First-principles data

With r2SCAN, we obtain for O4 Rb1 Si1 Y1 in P21/m an electrons per atom (filled shells, O 2p) of 5.1 and a band centre from the valence band top (filled shells, O 2p) of -1.91 eV. With r2SCAN, we obtain for Ag2 Cu1 F6 H1 in Pmn21 a calculated least direct gap of 0.12 eV. Calculations on Ga2 Mg5 Zn1 in P63/mmc with r2SCAN yield a nearest neighbours (Zn–Ga) of 2.52 Å, a nearest neighbours (Mg–Zn) of 2.67 Å and a nearest neighbours (Mg–Ga) of 2.77 Å. Calculations on Ge1 La4 S1 Se2 in Imma with r2SCAN+rVV10 yield a unscreened plasma energy of free electrons of 3.68 eV, a least unscreened plasma energy over polarisations of 3.62 eV, a lowest plasmon of 11.84 eV, a sunlight absorbed by an opaque piece of 61 %, a daylight through a 10 nm film of 56 % and a width of hyperbolic range of 0.00 eV. Calculations on Al1 Au2 Ba1 Ga1 in I-4m2 with r2SCAN yield a states at the Fermi level per eV per atom of its element (Ba 5d) of 0.64, a states at the Fermi level per eV per atom of its element (Au 5d) of 0.11, a states at the Fermi level per eV per atom of its element (Ga 4s) of 0.049, a states at the Fermi level per eV per atom of its element (Ga 4p) of 0.70 and a states at the Fermi level per eV per atom of its element (Al 3p) of 0.66. Calculations on As2 Ba1 Cu1 O7 in P21/c with r2SCAN yield an elastic constant (C46) of -11.8 GPa. With r2SCAN+U+rVV10, we obtain for Cl2 Cs1 Cu1 F1 in I4/mmm a quadrupole coupling size (Cl) of 35.2 MHz, a highest NQR line (Cl) of 17.7 MHz, a field gradient Vzz (F) of 13.0 ×10²¹ V/m² and a field gradient's asymmetry (F) of 0.00. With LDA, we obtain for Ge1 Te4 Y5(001) in I4/m (thickness t = 6.0 Å) a work function of 3.70 eV. With HSE06 + SOC, we obtain for GaSb/In0.1875Al0.625Ga0.1875Sb on InAs(001) an electron barrier from the first layer into the second of 0.366 eV, a hole barrier from the first layer into the second of 0.209 eV, a calculated first layer's gap of 0.610 eV and a calculated second layer's gap of 1.186 eV. Calculations on electrons as charge carriers in H6 Li2 N3 Rb1 in Cmcm with HSE06 + SOC yield a Seebeck coefficient at 300 K (doping 1e+18 per cm³) of -402 μV/K, a Seebeck coefficient at 300 K (doping 1e+19 per cm³) of -211 μV/K and a Seebeck coefficient at 300 K (doping 1e+20 per cm³) of -68 μV/K. Calculations on Cl3 Zr1 in P63/mcm with BEEF-vdW yield a formation energy of -1.90 eV/atom. In the lab, Cl3 Zr1 (ZrI3 type) shows a formation enthalpy of -710 kJ/mol, or -1.84 eV/atom. With PBEsol, we obtain for Al1 B6 N4 P3 in R3m (under biaxial strain of +3% in the (0001) plane) an energy relative to the unstrained cell of 22.37 meV/atom and a mean in-plane stress, positive in tension of 12.97 GPa.